Simulation summary

When LaSe₂ in P2₁/c is calculated with r2SCAN, the cell volume V (12 atoms) is 315.9 Å³. We ran PBE on ZrTiNbN₃ in Imm2 and found that its cell volume V (Z = 2) is 131.7 Å³. When Ba2ScTaO6 in P4/mmm is calculated with rSCAN, the cell volume (Z = 1) is 140.0 Å³. When Cd2Zn3S3Se2 in R3m is calculated with PBE, the unit cell volume (hexagonal axes) is 716.4 Å³ and the number of formula units Z is 3. When RaZrS₃ in Pm-3m is calculated with r²SCAN+rVV10, the conventional cell volume (Z = 1) is 128.2 Å³. When SnP₄O₁₂ in Pbcn is calculated with r2SCAN, the unit cell volume (68 atoms) is 956.1 Å³. We ran PBEsol on PtCu₅ in P-3m1 and found that its unit cell volume is 73.28 Å³ and its number of formula units Z is 1. When Sr₂GaAl₂Ge in Pmm2 is calculated with PET-OMat-S (machine-learned potential), the unit cell volume (Z = 1) is 158.8 Å³.